DFT results

| Crystal | Symmetry | Theory | Result |
|---|---|---|---|
| ZrPdPb | No. 216 | r2SCAN | unit cell volume 2122 Å³; number of atoms in the cell 96; volume per atom 22.10 Å³ |
| HgIn₄As₄S | No. 160 | HSE06 | unit cell volume (hexagonal axes, 30 atoms) 841.8 Å³ |